TiTaCrIr (F-43m) was studied in r2SCAN meta-GGA, where its permittivity at 633 nm (ε1) equals 4.2 and its permittivity at 633 nm (ε2) equals 47.

Within r2SCAN meta-GGA, Nb2Pd (P4/nmm) is found to have a permittivity at 633 nm (ε1) of -0.23 and a permittivity at 633 nm (ε2) of 32.

CaLa2Zn9 (R-3m) was studied in r2SCAN meta-GGA, where its permittivity at 633 nm (ε1) equals -9.7 and its permittivity at 633 nm (ε2) equals 21.

Within r2SCAN meta-GGA, Pd6Au5Sb (Immm) is found to have a permittivity at 633 nm (ε1) of -8.5 and a permittivity at 633 nm (ε2) of 17.

GaPdNi (Cm, No. 8) was studied in r2SCAN meta-GGA, where its permittivity at 633 nm (ε1) equals -7.4 and its permittivity at 633 nm (ε2) equals 21.

Within r2SCAN meta-GGA, AlHf4C2O (P-6m2, No. 187) is found to have a permittivity at 633 nm (ε1) of 2.1 and a permittivity at 633 nm (ε2) of 23.

Within r2SCAN meta-GGA, Cu3SiSe4 (I-42m, No. 121) is found to have a permittivity at 633 nm (ε1) of 5.2 and a permittivity at 633 nm (ε2) of 0.52.

Zn4AuNb (P6/mmm, No. 191) was studied in r2SCAN meta-GGA, where its permittivity at 633 nm (ε1) equals 2.2 and its permittivity at 633 nm (ε2) equals 13.

InRh5Mg2B2 (P4/mbm, No. 127) was studied in r2SCAN meta-GGA, where its permittivity at 633 nm (ε1) equals 1.9 and its permittivity at 633 nm (ε2) equals 18.

Zn13Rb (Fm-3c, No. 226) was studied in r2SCAN meta-GGA, where its permittivity at 633 nm (ε1) equals -15 and its permittivity at 633 nm (ε2) equals 34.

AlPt5Sc (P4/mmm, No. 123) was studied in r2SCAN meta-GGA, where its permittivity at 633 nm (ε1) equals 4.3 and its permittivity at 633 nm (ε2) equals 26.

Within r2SCAN meta-GGA, CaYPd5As2 (P4/mmm) is found to have a permittivity at 633 nm (ε1) of -5.3 and a permittivity at 633 nm (ε2) of 18.

Within r2SCAN+rVV10, Sr4Sb2N (I4/mmm, No. 139) is found to have a permittivity at 633 nm (ε1) of 5.4 and a permittivity at 633 nm (ε2) of 0.64.

Within r2SCAN meta-GGA, Y2Au3Al4Si2 (Cmmm) is found to have a permittivity at 633 nm (ε1) of -4.0 and a permittivity at 633 nm (ε2) of 13.

Mo2Sc (Fd-3m, No. 227) was studied in r2SCAN meta-GGA, where its permittivity at 633 nm (ε1) equals -6.5 and its permittivity at 633 nm (ε2) equals 36.

NbTi5Sb2 (P-4m2, No. 115) was studied in r2SCAN meta-GGA, where its permittivity at 633 nm (ε1) equals -2.0 and its permittivity at 633 nm (ε2) equals 25.

Within r2SCAN meta-GGA, Ga6AuY (P4/mmm, No. 123) is found to have a permittivity at 633 nm (ε1) of -4.8 and a permittivity at 633 nm (ε2) of 27.

Within r2SCAN meta-GGA, Sn3Pt4Ca2Sb (P-4m2, No. 115) is found to have a permittivity at 633 nm (ε1) of -7.8 and a permittivity at 633 nm (ε2) of 13.

Within r2SCAN meta-GGA, ZrPd3Au3 (P63/m) is found to have a permittivity at 633 nm (ε1) of -2.4 and a permittivity at 633 nm (ε2) of 24.

Within r2SCAN meta-GGA, AuNb7 (P4/mmm, No. 123) is found to have a permittivity at 633 nm (ε1) of -10 and a permittivity at 633 nm (ε2) of 30.

Au4Mg4Sc3 (Immm, No. 71) was studied in r2SCAN meta-GGA, where its permittivity at 633 nm (ε1) equals -9.4 and its permittivity at 633 nm (ε2) equals 15.

Within r2SCAN meta-GGA, Cu2NiLa2 (C2/m, No. 12) is found to have a permittivity at 633 nm (ε1) of -6.7 and a permittivity at 633 nm (ε2) of 18.

Ru6Ta5Hf (Cmmm, No. 65) was studied in r2SCAN meta-GGA, where its permittivity at 633 nm (ε1) equals 8.7 and its permittivity at 633 nm (ε2) equals 21.

ordered ScIn0.2Al0.8 (P4/mmm, No. 123) was studied in r2SCAN meta-GGA, where its permittivity at 633 nm (ε1) equals -2.9 and its permittivity at 633 nm (ε2) equals 28.